Q: What does r2SCAN meta-GGA give for monoclinic Be2ZnCdSe4 in Pm?
A: The mean distance from Zn to its 4 nearest neighbours is 2.451 Å and the mean distance from Cd to its 4 nearest neighbours is 2.611 Å.

Q: What does HSE06 hybrid DFT give for MgZn2CdSTe3 in Pm?
A: The mean distance from Zn to its 4 nearest neighbours is 2.628 Å and the mean distance from Cd to its 4 nearest neighbours is 2.719 Å.